DFT results

Ba6PSe2Br3 (C2/m) by r2SCAN+rVV10 → interband ε2 at 3 eV 1.5, interband ε2 at 5 eV 3.2
MnLa2O4 (No. 139) by GGA-PBEsol → net spin moment 0.00 μ_B/atom
6H-perovskite Ru2TmBa3O9 by r2SCAN and HSE06 → ε(0) 23.2
ordered Sn0.5Ge0.5Pb3Se4 (No. 8) by PBE0-1/3 (remark: doubtful: it includes the strain energy of another functional's geometry) → excess enthalpy over a mechanical mixture of C2/m Pb3GeSe4 and C2/m SnPb3Se4 -0.002 meV/atom
Mg2HgZnSe4 (I-42m) by HSE → lowest optical-branch frequency at the BZ center (negative for an imaginary mode) 43.81 cm-1
Al5Ni4Y2 (No. 69) by r²SCAN → absorptive part ε2 of the interband dielectric function averaged from 800 to 2500 nm 37
quartz-type BAsO4 (No. 152), F dopant on an O site, crystallographic site 6c, frac. coords. [0.08, 0.69, 0.78] by r2SCAN with HSE06 band edges → ZPL position for hole capture by a center of charge -1 3.68 eV, structural relaxation energy after a defect of charge -1 captures a hole 1.30 eV, mean energy of the phonons coupled to hole capture by a centre of charge -1 86 meV, Huang–Rhys factor S (lower bound, hole capture, q = -1) 15.0, classical hole capture barrier from the configuration coordinate diagram (initial charge -1) 1.09 eV, peak emission energy Eem for hole capture at charge -1 (if radiative) 2.38 eV
Ru2Hf2C3 (C2/m), +0.75% uniaxial strain along [001] by GGA-PBEsol → volume per atom 12.3 Å^3/atom